Simulation summary

Compound, Functional, Remark, Result
trigonal CaMg2N2 (0001) covered by cubic Ge (111), r²SCAN+rVV10, -, work of separation W_sep 1.38 J m-2; shortest interatomic distance across the interface 1.91 Å; interface dipole (ID) 2.03 eV
orthorhombic W2C (010) covered by bcc Na (110), r²SCAN+rVV10, -, work of separation W_sep 1.92 J m-2; shortest interatomic distance across the interface 2.50 Å
monoclinic Pt5Se4 (001) covered by orthorhombic VB (010), r²SCAN+rVV10, -, work of separation W_sep 2.92 J m-2; shortest interatomic distance across the interface 2.32 Å; interfacial contact potential -1.55 eV
"fcc Cu (100) covered by cubic Cu3Au (100), coincidence cell 4", r²SCAN+rVV10, -, work of separation W_sep 3.37 J m-2; shortest interatomic distance across the interface 2.38 Å; interfacial contact potential 0.0121 eV
orthorhombic PtF4 (010) covered by β-TeO3 (01-12), r²SCAN+rVV10, -, work of separation W_sep 1.09 J m-2; shortest interatomic distance across the interface 1.96 Å; interface dipole (ID) -1.94 eV
cubic BP (110) covered by MAX-phase Ti2GaN (0001), r²SCAN+rVV10, this method failed a lab check: work of separation, work of separation W_sep 4.04 J m-2
Pn-3m SiC2N4(100) on C2/m HgCdO2(100), r²SCAN+rVV10, -, work of separation W_sep 1.46 J m-2; shortest interatomic distance across the interface 1.66 Å; interface dipole (ID) 1.89 eV
cubic GaP (110) covered by cubic YIr2 (110), r²SCAN+rVV10, this method failed a lab check: work of separation, work of separation W_sep 2.92 J m-2
Cu(001) on OsB2(210) (ruthenium diboride structure), r²SCAN+rVV10, -, work of separation W_sep 3.08 J m-2; work of adhesion (capped at twice the metal surface energy) 3.08 J m-2; contact angle (CA) 58 deg; interface spacing 1.14 Å
P2/c MgWO4(010) on F-43m BAs(110), r²SCAN+rVV10, -, work of separation W_sep 0.493 J m-2; shortest interatomic distance across the interface 1.45 Å; interface dipole (ID) -1.11 eV
Mo-terminated A15-type Mo3Si (110)/Os (0001) interface, r²SCAN+rVV10, -, work of separation W_sep 5.12 J m-2; work of adhesion (capped at twice the metal surface energy) 5.12 J m-2; contact angle (CA) 66 deg; interface spacing 1.82 Å
"Fm-3m NaCl(100) on I-42d ZnCN2(100), fit 2", r²SCAN+rVV10, -, work of separation W_sep 0.368 J m-2; shortest interatomic distance across the interface 2.30 Å; interface dipole (ID) -0.131 eV
orthorhombic CuSbS2 (001) covered by cubic NaCl (100), r²SCAN+rVV10, -, work of separation W_sep 0.277 J m-2; shortest interatomic distance across the interface 3.07 Å; interface dipole (ID) 0.00344 eV
marcasite-type CuSe2 (101) covered by L21 Co2FeAl (100), r²SCAN+rVV10, -, work of separation W_sep 3.10 J m-2; shortest interatomic distance across the interface 2.26 Å; interfacial contact potential -1.06 eV
tetragonal BaTe2 (100) covered by hexagonal BN (0001), r²SCAN+rVV10, -, work of separation W_sep 0.24 J m-2; shortest interatomic distance across the interface 3.58 Å; interface dipole (ID) -0.28 eV
cubic GaN (110) covered by tetragonal Sn (100), r²SCAN+rVV10, this method failed a lab check: work of separation, work of separation W_sep 1.16 J m-2